Calculated properties

Y2Mg11Si (#129) / r²SCAN / conventional cell volume 649.0 Å³ / number of atoms in the cell 28
CrNO4 (#63) / SevenNet-0 (machine-learned potential) (remark: doubtful: it relaxed to a cell whose proportions differ from the given one's by over 8%) / conventional cell volume (24 atoms) 290.5 Å³ / volume per atom 12.10 Å³
Ba2ZnBi2 (Cmc21) / HSE / conventional cell volume 770.6 Å³ / number of formula units Z 4 / volume per atom 38.53 Å³
TaSiC2 (#156) / SevenNet-0 (machine-learned potential) / conventional cell volume (Z = 3) 146.1 Å³
Sn2TiZrO6 (P4/mmm) / r²SCAN / conventional cell volume 131.5 Å³ / number of formula units Z 1
Cs2NaSmCl6 (#225) / r²SCAN / conventional cell volume (Z = 4) 1269 Å³
barium hexafluorotitanate (BaTiF6) (#166) / r²SCAN / conventional cell volume (hexagonal axes, 24 atoms) 343.2 Å³
face-centered cubic rhodium metal / GGA-PBEsol / conventional cell volume (4 atoms) 53.97 Å³